| Formula | Functional | Remark | Result |
|---|---|---|---|
| Bi4Se3(0001) (R-3m) contact to Li3NbO4(110) (I-43m) | r²SCAN+rVV10 with HSE06 band edges | this method failed a lab check: a barrier's change between two metals on one substrate | Ec − EF at the interface 2.13 eV; EF − Ev at the interface 3.35 eV |
| Pd7Se4(010) (P2_12_12) contact to ZrS3(001) (P2_1/m) | r²SCAN+rVV10 with HSE06 band edges | this method failed a lab check: a barrier's change between two metals on one substrate | Ec − EF at the interface 0.225 eV; EF − Ev at the interface 1.74 eV |
| interface between ScNiSi and In2AsP(001) | r²SCAN with HSE06 band edges | this method failed its lab check | Ec − EF at the interface -0.33 eV; EF − Ev at the interface 1.08 eV |
| interface between Ni2P and AlGaN2(10-10) | r²SCAN with HSE06 band edges | this method failed its lab check | Ec − EF at the interface 1.67 eV; EF − Ev at the interface 2.52 eV |
| amorphous B0.9Ti0.1O1.55/4H-SiC interface | r²SCAN with hybrid band edges | a learned potential made the glass; this method failed a lab check: barrier for electrons | conduction band offset (barrier for electrons) 2.231 eV |
| interface between ScSi and F-terminated diamond(100) | r²SCAN with HSE06 band edges | this method failed its lab check | Ec − EF at the interface 0.33 eV; EF − Ev at the interface 4.96 eV |
| Na(110) on HfO2(−111) (baddeleyite structure) | r²SCAN+rVV10 with HSE06 band edges | - | Ec − EF at the interface 0.77 eV |
| interface between YSe and 6H-SiC(0001) | r²SCAN with HSE06 band edges | this method failed its lab check | Ec − EF at the interface 1.10 eV; EF − Ev at the interface 1.81 eV |